Computed values

| formula | symmetry | system | theory | remark | highest-frequency Γ mode without LO–TO splitting [1/cm] |
|---|---|---|---|---|---|
| CoNiPt2 | P2/m | +1.2% biaxial strain in the (001) plane | EAM (force field) | without LO-TO splitting | 246 |